Simulation summary

Q: What does r2SCAN+U+rVV10 give for CsTl2MoBr8 (P2/m)?
A: The energy above hull (E_hull) is 90 meV per atom, the density is 5.29 g/cm^3 and the formation energy with SOC is -0.916 eV/atom.

Task: estimate the DFT (r2SCAN) result for Cs3KHg2F8 (P-3m1).
Answer: energy above hull (E_hull) 88 meV per atom, cohesive energy of the solid 3.10 eV/atom, density 5.19 g/cm^3 and formation energy with SOC -2.320 eV/atom

Q: What does r2SCAN+U give for Cr2GeO4F2 (Pnma)?
A: The energy above hull (E_hull) is 0.0 meV per atom and the density is 4.68 g/cm^3.

Q: What does r2SCAN+rVV10 give for rhombohedral Sr₄P₂IBr (R3̄m)?
A: The energy above hull (E_hull) is 1 meV per atom, the cohesive energy of the solid is 3.98 eV/atom, the density is 3.93 g/cm^3 and the formation energy with SOC is -1.751 eV/atom.

Q: What does DFT (r2SCAN) give for monoclinic RbTi₂SbO₆ (C2/c)?
A: The energy above hull (E_hull) is 83 meV per atom, the cohesive energy of the solid is 5.58 eV/atom, the density is 3.83 g/cm^3 and the formation energy with SOC is -2.602 eV/atom.

Q: What does DFT (r2SCAN) give for monoclinic CsMoHP₂O₉ (P2₁/c)?
A: The energy above hull (E_hull) is 0.0 meV per atom, the cohesive energy of the solid is 5.13 eV/atom and the density is 3.32 g/cm^3.

Q: What does r2SCAN+rVV10 give for triclinic SrAg₂NpBr₈ (P1̄)?
A: The energy above hull (E_hull) is 40 meV per atom, the cohesive energy of the solid is 3.48 eV/atom, the density is 5.15 g/cm^3 and the formation energy with SOC is -1.384 eV/atom.

Task: estimate the r2SCAN+rVV10 result for C19H14ClCuN3O (P-1).
Answer: energy above hull (E_hull) 256 meV per atom, cohesive energy of the solid 5.20 eV/atom and density 1.63 g/cm^3

Q: What does DFT (r2SCAN) give for rhombohedral CaPd(CO₃)₂ (R3̄)?
A: The energy above hull (E_hull) is 45 meV per atom, the cohesive energy of the solid is 5.54 eV/atom and the density is 3.87 g/cm^3.

Task: estimate the r2SCAN+U result for Sr2MnPaO6 (I4/mmm).
Answer: energy above hull (E_hull) 81 meV per atom, density 6.47 g/cm^3 and formation energy with SOC -3.203 eV/atom

Q: What does DFT (r2SCAN) give for monoclinic MgAl₆O₁₀ (Cm)?
A: The energy above hull (E_hull) is 49 meV per atom, the cohesive energy of the solid is 6.28 eV/atom and the density is 3.62 g/cm^3.

Task: estimate the r2SCAN+rVV10 result for monoclinic KBiMgSe₃ (P2₁/m).
Answer: energy above hull (E_hull) 54 meV per atom, cohesive energy of the solid 3.29 eV/atom, density 4.60 g/cm^3 and formation energy with SOC -1.008 eV/atom

Task: estimate the DFT (r2SCAN) result for tetragonal Li₂BaPu₂O₇ (I4/mmm).
Answer: energy above hull (E_hull) 78 meV per atom, cohesive energy of the solid 5.49 eV/atom, density 7.45 g/cm^3 and formation energy with SOC -2.917 eV/atom

Q: What does r2SCAN+rVV10 give for monoclinic Tl₂HfCl₄F₂ (C2/m)?
A: The energy above hull (E_hull) is 45 meV per atom, the cohesive energy of the solid is 4.33 eV/atom, the density is 6.00 g/cm^3 and the formation energy with SOC is -2.242 eV/atom.

Task: estimate the DFT (r2SCAN) result for Ag2F3 (C2/c).
Answer: energy above hull (E_hull) 18 meV per atom, cohesive energy of the solid 2.92 eV/atom and density 6.20 g/cm^3

Q: What does DFT (r2SCAN) give for triclinic Pr₂GeO₄(CN₂) (P1̄) (remark: 4f levels left out)?
A: The energy above hull (E_hull) is 7 meV per atom and the density is 5.39 g/cm^3.